[G0W0 with the Bethe-Salpeter equation (from r²SCAN)] Ba3W2O9 [R-3c]: calculated optical gap by G0W0 and the Bethe-Salpeter equation = 4.35 eV, energy of the lowest direct exciton by G0W0 and the Bethe-Salpeter equation = 4.40 eV, calculated binding energy of the exciton that the optical gap counts = 1.29 eV
[G0W0 with the Bethe-Salpeter equation (from r²SCAN)] defect spinel Zn2Ti3O8: calculated optical gap by G0W0 and the Bethe-Salpeter equation = 4.30 eV, energy of the lowest direct exciton by G0W0 and the Bethe-Salpeter equation = 4.34 eV, calculated binding energy of the exciton that the optical gap counts = 0.41 eV